HgTlBi (P3m1) by DFT (PBEsol) -> magnetic moment per formula unit 0.00 μB
Mg$_{13}$Al$_2$O$_{16}$ (C2/m) by DFT (r2SCAN) -> net magnetic moment 0.00 μB/formula unit
CeB$_2$C (Pmma) by DFT (r2SCAN) -> net moment 0.00 μB/formula unit
Li$_3$Cr$_2$Fe$_2$O$_8$ (C2/m) by DFT (r2SCAN) (remark: other calculations of this phase find no net moment) -> net moment 15.0 μB/formula unit
barium iron molybdate (P4/mmm, tetragonal) by vdW-DF -> magnetic moment 3.63 μB per formula unit
CeNb$_3$O$_9$ (Pmmm) by DFT (r2SCAN) (remark: the magnetic order is undecided) -> magnetic moment per formula unit 0.00 μB
FeMn$_3$Al$_2$ (P4/mmm) by HSEsol (remark: another spin order may be lower) -> net magnetic moment per formula unit 14.01 μB
GdHf$_6$TaO$_{16}$ (P1) by HSEsol (remark: the magnetic order is undecided) -> net magnetic moment per formula unit 7.00 μB
Co$_2$Ga$_3$ (P-3m1) by DFT (LDA) -> net magnetic moment 0.00 μB/formula unit
VNbO4 (I41md) by MS2 -> net magnetic moment 2.00 μB per formula unit
Hf$_3$GeO$_8$ (I-42m) by DFT (PBEsol) -> net moment per formula unit 0.00 μB
MnO$_2$ (Pnnm) by DFT (LDA) (remark: not the ground state) -> total spin moment 3.00 μB/formula unit
Mg$_3$ZnS$_4$ (P3m1) by DFT (r2SCAN) -> magnetic moment 0.00 μB per formula unit
Ta5Ga2C3 (R-3m) by DFT (PBEsol) -> total magnetic moment 0.00 μB/formula unit
ScRh$_2$Si$_2$ (I4/mmm) by DFT (r2SCAN) -> net moment per formula unit 0.00 μB
Na2AgLaO3 (P4/mmm) by r2SCAN+rVV10 -> net moment per formula unit 0.00 μB
AlTi$_3$O$_8$ (Pmmn) by r2SCAN+U (remark: the magnetic order is undecided) -> net moment 1.00 μB per formula unit
L10 NiPt (P4/mmm) by DFT (r2SCAN) -> magnetic moment 1.29 μB per formula unit
Y$_4$InN$_3$ (Cmcm) by DFT (r2SCAN) (remark: the magnetic order is undecided) -> total magnetic moment per formula unit 0.53 μB
Ho$_3$CuSi$_2$ (Pnma) by DFT (r2SCAN) (remark: 4f moments left out) -> net moment per formula unit 0.00 μB
PbLaFeSnO6 (Pc) by DFT (PBEsol) (remark: not the ground state) -> net magnetic moment 5.0 μB per formula unit
PdSe$_2$ (C2/c) by DFT (r2SCAN) -> net moment per formula unit 0.00 μB
Cr$_{11}$V$_4$O$_{24}$ (R3) by hybrid DFT (HSE06) -> net magnetic moment 4.00 μB per formula unit
Ba$_3$GaSn$_5$H (P3m1) by DFT (r2SCAN) -> net moment 0.00 μB/formula unit